DFT results

Within GGA-PBEsol, MnNbGaC [P6̄m2] is found to have an isotropic aggregate VS of 3.479 km/s and a ΘD (elastic) of 498.7 K.

Sr₂CP₂BrI [Cm] was studied in GGA-PBEsol, where its isotropic aggregate VS equals 1.203 km/s and its ΘD (elastic) equals 129.9 K.

Ca₂TaNb₃Ru₆ [I4mm] was studied in r²SCAN, where its isotropic aggregate VS equals 2.897 km/s and its ΘD (elastic) equals 371.6 K.

MoW5Ru2C2N2 [C2] was studied in PET-OMat-S (machine-learned potential), where its isotropic aggregate VS equals 3.018 km/s and its ΘD (elastic) equals 434.4 K.

CdZnSiGeAs4 [I-4] was studied in GGA-PBEsol, where its isotropic aggregate VS equals 2.606 km/s and its ΘD (elastic) equals 303.6 K.

Cs₂ZnI₄ [P2₁/m] was studied in GGA-PBEsol, where its isotropic aggregate VS equals 0.938 km/s and its ΘD (elastic) equals 87.45 K.